We ran r2SCAN meta-GGA on monoclinic Cd4Se3Te [Cm, #8] and found that its average nearest-neighbor distance around Se (CN = 4) is 2.676 Å.